{"compound": "tetragonal MgHgZn2S4(001) slab", "space_group": "I-42m, #121", "system": "a half-occupied layer of Zn termination above 2 S, from the bulk band edges", "method": "DFT-r2SCAN", "surface ionization energy [eV]": 6.05}
{"compound": "melilite-type K2CoV2O7", "system": "at 300 kelvin", "method": "r²SCAN+U", "frequency below which heat is carried (90%) [cm-1]": 254}
{"compound": "rhombohedral calcium zirconate(0001) slab", "space_group": "R-3, #148", "system": "Ca termination above 3 O, from the bulk band edges", "method": "DFT-r2SCAN", "surface electron affinity [eV]": -0.94}
{"compound": "monoclinic BaCo2GeO6", "space_group": "P2_1, #4", "method": "r²SCAN+U", "density [g/cm³]": 4.25, "energy above competing phases [meV/atom]": 151}